First-principles data

EuPd5 (F-43m) | DFT-PBEsol | volume of the conventional unit cell (Z = 4) 409.0 Å³ | volume per atom 17.04 Å³
IrNiSi2 (Pmn2_1, #31) | DFT-PBE | unit cell volume (8 atoms) 108.5 Å³ | volume per atom 13.56 Å³
Rb2CuP3S9 (P1, #1) | HSEsol | unit-cell volume (15 atoms) 414.1 Å³ | volume per atom 27.61 Å³
Ni2AgSn (F-43m, #216) | WC | cell volume (Z = 4) 231.5 Å³ | volume per atom 14.47 Å³
cubic perovskite strontium hafnate | SevenNet-l3i5 (machine-learned potential) | unit cell volume 70.99 Å³ | number of formula units Z 1
In3AsSb2 (P6_3mc, #186) | DFT-r2SCAN | volume of the conventional unit cell 395.6 Å³ | number of formula units Z 2 | volume per atom 32.97 Å³
CsErS2 (P6_3/mmc, #194) | r2SCAN+rVV10 | volume of the unit cell 222.9 Å³ | number of atoms in the cell 8
Sc3In3SnSe8 (R-3m, #166) | MACE-MPA-0 (machine-learned potential) | unit-cell volume (hexagonal axes, Z = 3) 1251 Å³